PBEsol gives N<sub>3</sub>Ti<sub>2</sub>Zr (P4/nmm, no. 129) a volume of the unit cell (12 atoms) of 123.0 Å³.
rVV10 predicts that AlHPbSi (P3m1, no. 156) has a volume of the unit cell of 78.34 Å³, a number of formula units Z of 1 and a volume per atom of 19.59 Å³.
PBE predicts that rutile VO2 (P42/mnm) has a volume of the unit cell of 59.63 Å³ and a number of formula units Z of 2.
PET-OMat-S (machine-learned potential) gives cubic hafnium(IV) nitride a volume of the unit cell (28 atoms) of 302.8 Å³.
PBE gives KLiNb<sub>2</sub>O<sub>6</sub> (R3, no. 146) a volume of the unit cell (hexagonal axes) of 392.9 Å³ and a number of formula units Z of 3.
r2SCAN+rVV10 predicts that CsNdMo2O8 (Pccm) has a volume of the unit cell (Z = 2) of 396.0 Å³ and a volume per atom of 16.50 Å³.
PBE+D3(BJ) gives O<sub>2</sub>PbSSn (I4mm, no. 107) a volume of the unit cell (10 atoms) of 173.6 Å³.
rVV10 gives erbium chloride (ErCl<sub>3</sub>) (C2/m, no. 12) a volume of the unit cell (16 atoms) of 467.8 Å³.
r2SCAN gives B<sub>6</sub>Nb<sub>3</sub>Ni<sub>20</sub> (Fm-3m, no. 225) a volume of the unit cell of 1158 Å³ and a number of atoms in the cell of 116.
PBEsol gives AlN<sub>8</sub>Sc<sub>7</sub> (P4/mmm, no. 123) a volume of the unit cell of 173.6 Å³, a number of formula units Z of 1 and a volume per atom of 10.85 Å³.
vdW-DF-cx gives GaInS<sub>2</sub> (I4/mcm, no. 140) a volume of the unit cell of 358.1 Å³, a number of formula units Z of 4 and a volume per atom of 22.38 Å³.
r2SCAN gives orthorhombic perovskite sodium antimonate a volume of the unit cell of 226.0 Å³ and a number of atoms in the cell of 20.